We ran r2SCAN + spin-orbit coupling on C$_{10}$H$_8$F$_3$LiN$_4$O in P$\bar{1}$, no. 2 and found that its spin-orbit-induced spin splitting in the valence band is 0.00 meV, its spin-splitting coefficient α$_{VB}$ is 0.00 eV Å, its conduction band spin-splitting energy is 0.00 meV and its coefficient α of the linear-in-k spin splitting in the conduction band is 0.00 eV Å.

We ran r2SCAN + spin-orbit coupling on TiAuAl in F$\bar{4}$3m, no. 216 and found that its spin-orbit-induced spin splitting in the valence band is 9 meV, its conduction band spin-splitting energy is 9 meV and its coefficient α of the linear-in-k spin splitting in the conduction band is 0.22 eV Å.

When Cs$_2$Cr$_2$O$_7$ in C2/c, no. 15 is calculated with r2SCAN + spin-orbit coupling, the spin-orbit-induced spin splitting in the valence band is 0.00 meV, the spin-splitting coefficient α$_{VB}$ is 0.00 eV Å, the conduction band spin-splitting energy is 0.00 meV and the coefficient α of the linear-in-k spin splitting in the conduction band is 0.00 eV Å.

When RbAcGeO4 in P21/m is calculated with r2SCAN + spin-orbit coupling, the spin-orbit-induced spin splitting in the valence band is 0.00 meV, the spin-splitting coefficient α$_{VB}$ is 0.00 eV Å, the conduction band spin-splitting energy is 0.00 meV and the coefficient α of the linear-in-k spin splitting in the conduction band is 0.00 eV Å.

When Tl(H$_2$)(SH) in Pmc2$_1$, no. 26 is calculated with r2SCAN + spin-orbit coupling, the spin-orbit-induced spin splitting in the valence band is 0.00 meV, the conduction band spin-splitting energy is 27 meV and the coefficient α of the linear-in-k spin splitting in the conduction band is 0.34 eV Å.

When CsRbPb$_2$As$_2$ in P3m1, no. 156 is calculated with r2SCAN + spin-orbit coupling, the spin-orbit-induced spin splitting in the valence band is 140 meV, the conduction band spin-splitting energy is 300 meV and the coefficient α of the linear-in-k spin splitting in the conduction band is 2.3 eV Å.

We ran r2SCAN + spin-orbit coupling on YAgTeS in P2$_1$, no. 4 and found that its spin-orbit-induced spin splitting in the valence band is 17 meV, its spin-splitting coefficient α$_{VB}$ is 0.39 eV Å and its conduction band spin-splitting energy is 8 meV.

When GeP$_2$ (germanium diphosphide) in Pbam, no. 55 is calculated with r2SCAN + spin-orbit coupling, the spin-orbit-induced spin splitting in the valence band is 0.00 meV, the spin-splitting coefficient α$_{VB}$ is 0.00 eV Å, the conduction band spin-splitting energy is 0.00 meV and the coefficient α of the linear-in-k spin splitting in the conduction band is 0.00 eV Å.

We ran r2SCAN + spin-orbit coupling on Tl$_3$Y$_2$ScTe$_6$ in C2/m, no. 12 and found that its spin-orbit-induced spin splitting in the valence band is 0.00 meV, its spin-splitting coefficient α$_{VB}$ is 0.00 eV Å, its conduction band spin-splitting energy is 0.00 meV and its coefficient α of the linear-in-k spin splitting in the conduction band is 0.00 eV Å.

When KAsO3 in Pbcn is calculated with r2SCAN + spin-orbit coupling, the spin-orbit-induced spin splitting in the valence band is 0.00 meV, the spin-splitting coefficient α$_{VB}$ is 0.00 eV Å, the conduction band spin-splitting energy is 0.00 meV and the coefficient α of the linear-in-k spin splitting in the conduction band is 0.00 eV Å.

We ran r2SCAN + spin-orbit coupling on RbLuZnO$_3$ in Cmcm, no. 63 and found that its spin-orbit-induced spin splitting in the valence band is 0.00 meV, its spin-splitting coefficient α$_{VB}$ is 0.00 eV Å, its conduction band spin-splitting energy is 0.00 meV and its coefficient α of the linear-in-k spin splitting in the conduction band is 0.00 eV Å.

When C$_7$H$_4$Cl$_2$N$_4$ in P2$_1$/c, no. 14 is calculated with r2SCAN + spin-orbit coupling, the spin-orbit-induced spin splitting in the valence band is 0.00 meV, the spin-splitting coefficient α$_{VB}$ is 0.00 eV Å, the conduction band spin-splitting energy is 0.00 meV and the coefficient α of the linear-in-k spin splitting in the conduction band is 0.00 eV Å.

When AgVF$_6$ in P4$_2$/mcm, no. 132 is calculated with r2SCAN + spin-orbit coupling, the spin-orbit-induced spin splitting in the valence band is 0.00 meV, the spin-splitting coefficient α$_{VB}$ is 0.00 eV Å, the conduction band spin-splitting energy is 0.00 meV and the coefficient α of the linear-in-k spin splitting in the conduction band is 0.00 eV Å.

When Li$_4$O(CO$_3$) in Cm, no. 8 is calculated with r2SCAN + spin-orbit coupling, the spin-orbit-induced spin splitting in the valence band is 0.00 meV and the conduction band spin-splitting energy is 0.00 meV.

When InRbCs₂Cl₄ in P2/m is calculated with r2SCAN + spin-orbit coupling, the spin-orbit-induced spin splitting in the valence band is 0.00 meV, the spin-splitting coefficient α$_{VB}$ is 0.00 eV Å, the conduction band spin-splitting energy is 0.00 meV and the coefficient α of the linear-in-k spin splitting in the conduction band is 0.00 eV Å.

When AgGaAl4S8 in P-42m is calculated with r2SCAN + spin-orbit coupling, the spin-orbit-induced spin splitting in the valence band is 0.00 meV and the conduction band spin-splitting energy is 0.00 meV.

When MgSO4 in Pnma is calculated with r2SCAN + spin-orbit coupling, the spin-orbit-induced spin splitting in the valence band is 0.00 meV, the spin-splitting coefficient α$_{VB}$ is 0.00 eV Å, the conduction band spin-splitting energy is 0.00 meV and the coefficient α of the linear-in-k spin splitting in the conduction band is 0.00 eV Å.

When Cu2CdSnSeS3 in Cm is calculated with r2SCAN + spin-orbit coupling, the spin-orbit-induced spin splitting in the valence band is 5 meV, the conduction band spin-splitting energy is 5 meV and the coefficient α of the linear-in-k spin splitting in the conduction band is 0.55 eV Å.

When C16H4F10N4 in P-1 is calculated with r2SCAN + spin-orbit coupling, the spin-orbit-induced spin splitting in the valence band is 0.00 meV, the spin-splitting coefficient α$_{VB}$ is 0.00 eV Å, the conduction band spin-splitting energy is 0.00 meV and the coefficient α of the linear-in-k spin splitting in the conduction band is 0.00 eV Å.

We ran r2SCAN + spin-orbit coupling on RbBa$_2$PaS$_5$ in Immm, no. 71 and found that its spin-orbit-induced spin splitting in the valence band is 0.00 meV, its spin-splitting coefficient α$_{VB}$ is 0.00 eV Å, its conduction band spin-splitting energy is 0.00 meV and its coefficient α of the linear-in-k spin splitting in the conduction band is 0.00 eV Å.

When Ra$_2$TeSe$_2$ in I4/mmm, no. 139 is calculated with r2SCAN + spin-orbit coupling, the spin-orbit-induced spin splitting in the valence band is 0.00 meV, the spin-splitting coefficient α$_{VB}$ is 0.00 eV Å, the conduction band spin-splitting energy is 0.00 meV and the coefficient α of the linear-in-k spin splitting in the conduction band is 0.00 eV Å.

When AuRh(SO$_4$)$_2$ in C2/m, no. 12 is calculated with r2SCAN + spin-orbit coupling, the spin-orbit-induced spin splitting in the valence band is 0.00 meV, the spin-splitting coefficient α$_{VB}$ is 0.00 eV Å, the conduction band spin-splitting energy is 0.00 meV and the coefficient α of the linear-in-k spin splitting in the conduction band is 0.00 eV Å.

We ran r2SCAN + spin-orbit coupling on Ca$_4$BiI$_5$ in C2/m, no. 12 and found that its spin-orbit-induced spin splitting in the valence band is 0.00 meV, its spin-splitting coefficient α$_{VB}$ is 0.00 eV Å, its conduction band spin-splitting energy is 0.00 meV and its coefficient α of the linear-in-k spin splitting in the conduction band is 0.00 eV Å.

When ZnSnSi$_4$O$_{10}$ in P4/ncc, no. 130 is calculated with r2SCAN + spin-orbit coupling, the spin-orbit-induced spin splitting in the valence band is 0.00 meV, the spin-splitting coefficient α$_{VB}$ is 0.00 eV Å, the conduction band spin-splitting energy is 0.00 meV and the coefficient α of the linear-in-k spin splitting in the conduction band is 0.00 eV Å.